With rVV10, we obtain for trigonal MoV<sub>2</sub>S<sub>4</sub>Se<sub>2</sub> (space group P-3m1) a cell volume of 170.5 Å³, a number of atoms in the cell of 9 and a volume per atom of 18.95 Å³.